Within DFT (r2SCAN), orthorhombic Y<sub>2</sub>Co<sub>2</sub>SnC (yttrium cobalt tin carbide) in Immm is found to have a real part of the dielectric constant at a wavelength of 633 nm of 0.32 and an imaginary dielectric function ε<sub>2</sub>(633 nm) of 17.
triclinic AuAsAt in P-1 was studied in r2SCAN+SOC, where its valence-band spin splitting equals 0.00 meV, its linear-in-k valence-band spin-splitting parameter equals 0.00 eV Å, its spin-orbit-induced spin splitting in the conduction band equals 0.00 meV and its linear spin-splitting coefficient of the conduction band equals 0.00 eV Å.
rhombohedral LuScB<sub>2</sub>O<sub>6</sub> in R-3 was studied in DFT-PBEsol, where its lowest optical phonon frequency at Γ (imaginary shown as negative) equals 123.0 1/cm, its ε<sub>∞</sub> (isotropic average) equals 3.724, its directionally averaged long-wavelength refractive index equals 1.930 and its Δn (n<sub>e</sub> − n<sub>o</sub>) equals -0.096.
Within hybrid DFT (HSE06), the (11-20) surface of Ba6IrPt in R-3 (11.4 Å film) is found to have an E<sub>vac</sub> − E<sub>F</sub> of 2.22 eV.
Within DFT (r2SCAN), rhombohedral BiRhO<sub>3</sub> (bismuth rhodium oxide) in R3c is found to have a formation enthalpy of -1.06 eV per atom.
Free holes in hexagonal LaSiO<sub>3</sub>F in P-62c was studied in HSE06+SOC, where its (S²σ/τ)_max at T = 300 K equals 14 ×10¹⁰ W/(m K² s), its (S²σ/τ)_max at T = 600 K equals 28 ×10¹⁰ W/(m K² s) and its (S²σ/τ)_max at T = 900 K equals 30 ×10¹⁰ W/(m K² s).
Within DFT (r2SCAN), AgInGa in F-43m is found to have a single-crystal elastic constant C11 of 72.5 GPa, a single-crystal elastic constant C12 of 56.1 GPa and a single-crystal elastic constant C44 of 17.2 GPa.
orthorhombic Na<sub>4</sub>CaH<sub>6</sub> (sodium calcium hydride) in Cmcm was studied in hybrid DFT (HSE06), where its theoretical E<sub>g</sub> (direct) equals 4.34 eV and its theoretical band gap with SOC equals 4.14 eV.
beta-NbPd<sub>3</sub> was studied in DFT (r2SCAN), where its single-crystal elastic constant C11 equals 359 GPa, its single-crystal elastic constant C12 equals 137 GPa, its single-crystal elastic constant C13 equals 155 GPa, its single-crystal elastic constant C22 equals 363 GPa, its single-crystal elastic constant C23 equals 148 GPa and its single-crystal elastic constant C33 equals 343 GPa.
tetragonal LiBS<sub>2</sub> in I-42d was studied in DFT (LDA), where its average electron effective mass equals 0.40 m_0.
Within r2SCAN+SOC, tetragonal AgAl<sub>5</sub>Te<sub>8</sub> (silver aluminum telluride) in P-42m (remark: The undoped crystal's own electrons and holes change the coefficient by 10 μV/K or more up to 10¹⁸ per cm³ at 900 K, and the second set's often at heavier doping and lower temperature too. Those values hang on the gap, and on giving electrons and holes the same relaxation time. r2SCAN usually makes a gap too narrow. HSE06 gives these bands a gap of 1.63 eV) is found to have a Seebeck coefficient at zero doping and T = 900 K of -187 μV K⁻¹.
Within HSE06+SOC, electrons in Cu2CdSiSeS3 in Cm is found to have a max. power factor/τ (Seebeck magnitude ≥ 100 μV/K, T = 900 K) of 9.3 ×10¹⁰ W/(m K² s).
Within DFT (r2SCAN), andalusite (Al<sub>2</sub>SiO<sub>5</sub>) is found to have a zz component of the Si electric-field-gradient tensor in its principal axis system of 1.83 ×10²¹ V/m² and an EFG asymmetry (Si) of 0.52.
Within DFT (r2SCAN), YPd4Sn12 in Im-3 is found to have an EFG asymmetry (Sn) of 0.93.
Within PET-OMat-S (machine-learned potential), CaPtCuSi2 in I-4m2 is found to have a V/N of 17.0 Å³ per atom.
rhombohedral Mn<sub>2</sub>RuN (manganese ruthenium nitride) in R3m was studied in DFT (r2SCAN), where its shear modulus of elasticity equals 109 GPa, its modulus of elasticity equals 269 GPa, its ν equals 0.23, its D<sub>calc</sub> equals 8.34 g/cm^3, its bulk modulus of elasticity equals 168 GPa and its elastic anisotropy index Aᵁ equals 0.08.